* VCo4Ge2 (R-3m, rhombohedral): r2SCAN net magnetic moment μ 0.00 μ_B/atom
* Mn4GeS8 (F-43m, cubic), (001) surface, 9.3 Å slab: PBEsol net magnetic moment μ 0.28 μ_B/atom
* Zr6FeAg2 (P-62m, hexagonal): r2SCAN net magnetic moment μ 0.00 μ_B/atom
* EuFCl (P4/nmm, tetragonal): r2SCAN net magnetic moment μ 2.33 μ_B/atom